SrCu<sub>3</sub>As<sub>2</sub> in C2/m | r²SCAN, with independent particles | film k at 365 nm: 2.08 | refractive index n of the film at 365 nm: 2.52
CsGdS<sub>2</sub> in R-3m | r²SCAN+rVV10 | Θ<sub>CW</sub>: -12 K